AgInMnZn [P4mm], ε_[110] = -2.25%, uniaxial / DFT-r2SCAN / unit-cell parameter a: 3.052 Å / density: 8.471 g cm⁻³ / mean nearest-neighbor separation: 2.713 Å / average strain perpendicular to the loading direction: 0.806 %